At the PBE level, tetragonal Be(HCO₂)₂ in I4̄2d shows a cell volume of 859.0 Å³, a number of formula units Z of 4 and a volume per atom of 23.86 Å³. At the PBEsol level, Ti3Pt2NiGe3 in P3m1 shows a volume of the unit cell (9 atoms) of 147.8 Å³.